HSE gives Cs3TeCl [P63/mmc] a calculated electronic band gap of 3.0 eV.